{"formula": "orthorhombic SnMgRbCs", "sg": "No. 38", "xc": "DFT (r2SCAN)", "Cs 5p electron count per atom (filled states)": 6.0, "mean energy of the filled cesium 5p states measured from the valence band edge [eV]": -9.93, "Rb 4p electron count per atom (filled states)": 6.0, "mean energy of the filled rubidium 4p states measured from the valence band edge [eV]": -12.70, "Sn 5s electron count per atom (filled states)": 1.8, "mean energy of the filled tin 5s states measured from the valence band edge [eV]": -6.34}
{"formula": "Cd4TeSe3", "sg": "R3m", "xc": "HSE06 with spin–orbit coupling", "conductivity-to-relaxation-time ratio (undoped, a direction, 600 K) [×10¹⁸ per Ω m s]": 0.0068, "conductivity-to-relaxation-time ratio (undoped, a direction, 900 K) [×10¹⁸ per Ω m s]": 0.085, "σc/τ (undoped, 600 K) [×10¹⁸ per Ω m s]": 0.0047, "σc/τ (undoped, 900 K) [×10¹⁸ per Ω m s]": 0.061}
{"formula": "non-crystalline Ga2O3-In2O3-ZnO-SiO2 (21 mol% ZnO, 17.7 mol% SiO2 and 12.1 mol% In2O3, balance Ga2O3)", "xc": "r²SCAN+rVV10", "remark": "a learned potential made the glass", "specific mass [g cm⁻³]": 5.14}
{"formula": "film of rhombohedral AgScO2(11-20) on TiO2(100) [P4_2/mnm], coincidence cell 3", "xc": "r²SCAN+rVV10 with HSE06 band edges", "ΔEv (AgScO2 relative to TiO2) [eV]": 1.25, "ΔEc (AgScO2 relative to TiO2) [eV]": 1.40}
{"formula": "monoclinic Er5O10Se2Cl3", "sg": "No. 12", "xc": "DFT (r2SCAN)", "V/N [Å³/atom]": 15.6}
{"formula": "CaCo2SiSb", "sg": "I4mm", "case": "+1.2% biaxial strain in the (001) plane", "xc": "MACE-MPA-0 (machine-learned potential)", "lowest optical phonon frequency at Γ (imaginary shown as negative) [cm^-1]": 124.4}
{"formula": "triclinic IrLaO5", "sg": "No. 2", "xc": "DFT (r2SCAN)", "ρλ along the worst axis [×10⁻¹⁶ Ω m²]": 404}
{"formula": "SrTaO2N", "sg": "Cc", "xc": "DFT (r2SCAN)", "remark": "signs depend on the cell's orientation", "r23 Pockels coefficient [pm/V]": 16.3, "r42 Pockels coefficient [pm/V]": 15.9, "r62 Pockels coefficient [pm/V]": -12.7, "r53 Pockels coefficient [pm/V]": -12.3}
{"formula": "hexagonal TaHfCAs", "sg": "No. 187", "xc": "DFT (r2SCAN)", "real dielectric function ε1(633 nm)": -1.4, "imaginary relative permittivity (2nk) at 633 nm": 21}
{"formula": "monoclinic PtHf3S8", "sg": "No. 12", "case": "As on the S site (As_{S}) (site 3 of 4), 1 in 24", "xc": "DFT (LDA)", "remark": "doubtful: it includes the strain energy of another functional's geometry", "substitution energy [eV]": 2.29}
{"formula": "monoclinic Fe2TlRbCl8", "sg": "No. 12", "xc": "r²SCAN+U+rVV10", "ΔHf [eV/atom]": -1.28}
{"formula": "hexagonal SnSrSi3O9", "sg": "No. 188", "case": "Si vacancy defect (Vac_{Si})", "xc": "r²SCAN with HSE06 band edges", "no-phonon line energy for electron trapping by the defect in charge state 0 [eV]": 3.06, "structural relaxation energy after a defect of charge 0 captures an electron [eV]": 3.25}